Q: What does HSEsol+SOC give for K2Li2SeTe (space group P4mm)?
A: The volume is 26.3 Å³ per atom.

Q: What does r²SCAN give for Ti<sub>2</sub>NiAl intermetallic (space group P4/mmm, no. 123)?
A: The plasma frequency is 3.67 eV, the rms Fermi velocity is 3.57 ×10⁵ m/s, the resistivity times mean free path is 14.0 ×10⁻¹⁶ Ω m², the lowest plasma frequency is 2.80 eV, the highest plasma frequency is 4.03 eV and the resistivity times mean free path along best axis is 11.1 ×10⁻¹⁶ Ω m².

Task: estimate the r²SCAN result for AuTiS<sub>2</sub> (gold titanium sulfide) (space group P6<sub>3</sub>/mmc, no. 194).
Answer: field gradient Vzz (Ti) -3.97 ×10²¹ V/m², field gradient's asymmetry (Ti) 0.00, quadrupole coupling size (Ti) 23.7 MHz, highest NQR line (Ti) 5.08 MHz, field gradient Vzz (S) 5.93 ×10²¹ V/m² and field gradient's asymmetry (S) 0.00

Q: What does HSE06 give for an O vacancy in a-O-Al-Si (25 at.% Al and 12.5 at.% Si, balance O) (remark: this method missed its lab check; a learned potential made the glass; HSE06 spreads holes too much in silica)?
A: The standard deviation over sites of the vertical level above valence band (charge +1 to +2) is 1.05 eV, the standard deviation over sites of the vertical level above valence band (charge +1 to 0) is 0.63 eV, the standard deviation over sites of the vertical level above valence band (charge -1 to 0) is 0.80 eV and the standard deviation over sites of the vertical level above valence band (charge -2 to -1) is 0.65 eV.

Task: estimate the r2SCAN with spin–orbit coupling result for Bi<sub>2</sub>In<sub>2</sub>Se<sub>5</sub> (bismuth indium selenide) (space group P-3m1, no. 164) (remark: The undoped crystal's own electrons and holes change the coefficient by 10 μV/K or more up to 10²⁰ per cm³ at 300 K, up to 10²¹ at 600 K and up to 10²¹ at 900 K, and the second set's often at heavier doping and lower temperature too. Those values, of which some even have their sign reversed, hang on the overlap, and on giving electrons and holes the same relaxation time. r2SCAN can close a real gap. HSE06 gives these bands no gap).
Answer: undoped carriers of each sign (300 K) 3.4e+20 per cm³, undoped carriers of each sign (600 K) 4.2e+20 per cm³ and undoped carriers of each sign (900 K) 5.7e+20 per cm³

Task: estimate the LDA+U result for AgCuAl2O4 (space group P-6m2).
Answer: elastic constant C33 574.4 GPa, elastic constant C44 25.66 GPa and Poisson's ratio (Hill average) 0.327

Q: What does r²SCAN give for ScMg<sub>3</sub>Ni<sub>4</sub> intermetallic (space group P4/mmm, no. 123)?
A: The resistivity times mean free path along worst axis is 12.3 ×10⁻¹⁶ Ω m² and the spin polarisation of current is 60 %.

Task: estimate the r²SCAN result for Zr2NiAl8 (space group P4/mmm).
Answer: unscreened plasma energy of free electrons 4.47 eV, least unscreened plasma energy over polarisations 3.41 eV, lowest plasmon 16.53 eV, sunlight absorbed by an opaque piece 41 %, daylight through a 10 nm film 24 % and width of hyperbolic range 0.00 eV